First-principles data

When Cs2 I4 Se1 [I4/mmm] is calculated with DFT (PBEsol), the volume per atom is 49 Å3/atom.

We ran MACE-MPA-0 (machine-learned potential) on Ag4 Cs1 K1 Rb2 Te4 [I4mm] and found that its volume per atom is 34 Å3/atom.

We ran r2SCAN+rVV10 on C14H10Br2Cu2N4 [P21/c] and found that its volume per atom is 11 Å3/atom.

When zinc-blende Si0.5Ge0.5 (+0.5% biaxial strain parallel to (111)) is calculated with GFN1-xTB (tight binding), the volume per atom is 23 Å3/atom.